First-principles data

When ZnBr2 (zinc bromide) [I41/acd] is calculated with PBEsol, the conventional cell volume is 2988 Å³ and the number of formula units Z is 32.
We ran r²SCAN on Ru6Al5Si [Cmmm] and found that its unit-cell volume (24 atoms) is 313.4 Å³.
When Ga7AlP6Sb2 [Pm] is calculated with GFN1-xTB (tight binding), the unit cell volume is 377.7 Å³ and the number of formula units Z is 1.
We ran rev-vdW-DF2 on Sr2SeI2 [P-3m1] and found that its volume of the unit cell is 192.7 Å³, its number of atoms in the cell is 5 and its volume per atom is 38.54 Å³.
We ran r2SCAN+rVV10 on Ta2Ag [Fmmm] and found that its unit-cell volume (Z = 4) is 210.6 Å³.
When InAl3PAs3 [Pmm2] is calculated with PBEsol, the cell volume V is 187.7 Å³ and the number of formula units Z is 1.
When YMoB4 [Pbam] is calculated with r2SCAN+rVV10, the volume of the conventional unit cell is 253.0 Å³, the number of atoms in the cell is 24 and the volume per atom is 10.54 Å³.
When ScMgAu4Al2 [R-3m] is calculated with r²SCAN, the volume of the conventional unit cell (hexagonal axes, Z = 3) is 411.6 Å³.
When Ca3MgTe4 [Pm-3m] is calculated with vdW-DF3-opt2, the volume of the unit cell is 243.9 Å³ and the number of atoms in the cell is 8.
When ordered Zr0.75Hf0.25O2 [P-4m2] is calculated with SevenNet-0+D3(BJ) (machine-learned potential), the volume of the unit cell (12 atoms) is 136.2 Å³ and the volume per atom is 11.35 Å³.
When Zr4Co2NiZn [R-3m] is calculated with SevenNet-l3i5 (machine-learned potential), the unit-cell volume (hexagonal axes, Z = 3) is 403.5 Å³.
When Mg2SSe [P3m1] is calculated with PET-MAD-S 1.6 (machine-learned potential), the cell volume V is 293.8 Å³ and the number of formula units Z is 3.
We ran HSE06 on Sr4In2Cu6Sn3Ge5 [Fmm2] and found that its volume of the unit cell is 1711 Å³ and its number of formula units Z is 4.
When KAgTe2 [I4/mmm] is calculated with r2SCAN+rVV10, the unit-cell volume is 491.7 Å³, the number of atoms in the cell is 16 and the volume per atom is 30.73 Å³.
When hexagonal Mn3Sn is calculated with r²SCAN, the unit-cell volume (Z = 2) is 132.0 Å³.
When orthorhombic perovskite potassium niobate is calculated with MS-B86bl, the volume of the unit cell (10 atoms) is 136.6 Å³.
When ZrV3P2 [I4mm] is calculated with r²SCAN, the cell volume is 170.3 Å³ and the number of formula units Z is 2.
When Hf4Al3Pb [Pmm2] is calculated with PBEsol, the cell volume V is 156.6 Å³ and the number of atoms in the cell is 8.
When ScInN2 [Pmm2] is calculated with MACE-MPA-0 (machine-learned potential), the volume of the conventional unit cell is 146.5 Å³, the number of formula units Z is 3 and the volume per atom is 12.21 Å³.
We ran r2SCAN+rVV10 on Rb2TeBr3Cl3 [Cm] and found that its unit cell volume is 569.2 Å³ and its number of atoms in the cell is 18.
We ran r2SCAN+rVV10 on Ge2SiP4 [P-3m1] and found that its unit cell volume (7 atoms) is 136.8 Å³.
When Ca5Bi2O2 [P4/mmm] is calculated with WC, the conventional cell volume is 213.0 Å³, the number of formula units Z is 1 and the volume per atom is 23.67 Å³.
We ran BEEF-vdW on HfPd2 [I4/mmm] and found that its cell volume V is 104.4 Å³ and its number of formula units Z is 2.
When RhCu [P4mm] is calculated with PET-OMat-S (machine-learned potential), the cell volume V (Z = 3) is 78.53 Å³.